First-principles data

Q: What does r²SCAN give for the (130) surface of Al5B3C6 (Cm) (remark: may be polar)?
A: The surface energy is 1.40 J/m².

Q: What does r2SCAN+U and HSE06 give for Mg6CoO8 (No. 225)?
A: The electronic permittivity is 3.50, the ionic permittivity is 5.02, the refractive index is 1.87, the birefringence is 0.000, the reflectance below the gap is 0.092 and the electronic polarisability is 15.7 Å³ per formula unit.

Task: estimate the WC result for Ag2Tl (Cm) (on the lattice of Ag2Al).
Answer: density of states within about 0.2 eV of the Fermi level 0.266 states/eV per atom

Q: What does rev-vdW-DF2 give for a sheet of Ta5Se2 (I4/mmm) (2 layers)?
A: The density of states within about 0.2 eV of the Fermi level is 0.674 states/eV per atom.